Computed values

crystal	space group	method	result
Al2VZr	P4/mmm, no. 123	PBEsol	unit cell volume 65.17 Å³; number of atoms in the cell 4; volume per atom 16.29 Å³
TiMoV2N4	P-6m2, no. 187	r2SCAN	unit cell volume (8 atoms) 73.99 Å³
GdPdP	P63/mmc	r2SCAN	unit cell volume 115.2 Å³; number of formula units Z 2; volume per atom 19.20 Å³
SrAl2SnO6	P4/mmm	MACE-MPA-0 (machine-learned potential)	unit cell volume (Z = 1) 108.6 Å³
NbTaAs2Se2	C2/c, no. 15	PBEsol	unit cell volume 441.4 Å³; number of atoms in the cell 24
Sn2GePb5	Amm2, no. 38	PET-MAD-S 1.6 (machine-learned potential)	unit cell volume 600.6 Å³; number of atoms in the cell 16; volume per atom 37.54 Å³
Mo3BaO10	P21/c, no. 14	r2SCAN	unit cell volume (56 atoms) 776.7 Å³; volume per atom 13.87 Å³
Cs2PbSnI6	P4/mmm	revPBE+D3(BJ)	unit cell volume (Z = 1) 478.8 Å³
CoNbC2	P4/mmm, no. 123	PBEsol	unit cell volume 38.99 Å³; number of atoms in the cell 4
Cu2CdO3	Pmmn, no. 59	HSE03	unit cell volume 143.9 Å³; number of atoms in the cell 12
AlZnIr2	P4/mmm, no. 123	r2SCAN	unit cell volume (Z = 1) 53.80 Å³
Cu2Ba3LiSe2SF3	Pmmn, no. 59	HSE06	unit cell volume 489.4 Å³; number of atoms in the cell 24; volume per atom 20.39 Å³